DFT results

r2SCAN run on Ag4ZnPd3O8 in C2/m finished: bulk elastic modulus = 134 GPa
r2SCAN+U run on Li2VO9S2 in I4cm, #108 finished: bulk elastic modulus = 46 GPa
r2SCAN run on ordered Ta0.75Nb0.25C in Cmmm, #65 finished: bulk elastic modulus = 333 GPa
MACE-MPA-0 (machine-learned potential) run on cesium strontium phosphide (CsSrP) in P4/nmm, #129 finished: bulk elastic modulus = 21 GPa
PBEsol run on barium lead sulfide (Ba2PbS3) in P-3m1, #164 finished: bulk elastic modulus = 50 GPa
HSE06 run on Ti5Ru4Al in P4/mmm finished: bulk elastic modulus = 203 GPa
PET-MAD-S 1.6 (machine-learned potential) run on LiAuTe in P63mc finished: bulk elastic modulus = 53 GPa
r2SCAN run on Ti4ZnC2 in Cmcm finished: bulk elastic modulus = 174 GPa
SevenNet-l3i5 (machine-learned potential) run on barium titanium tin oxide (Ba3TiSn2O9) in P-3m1, #164 finished: bulk elastic modulus = 147 GPa
MACE-MPA-0 (machine-learned potential) run on Ru-Co-Ni compound Ru2Co4Ni in R3m, #160 finished: bulk elastic modulus = 223 GPa
PET-OMat-S (machine-learned potential) run on CrRu2ZnCd in Pmmn finished: bulk elastic modulus = 107 GPa
r2SCAN run on calcium titanium oxide (CaTiO3) in R-3, #148 finished: bulk elastic modulus = 151 GPa; vs experimental value: CaTiO3 (perovskite, Pnma): bulk modulus 177 GPa (adiabatic aggregate value)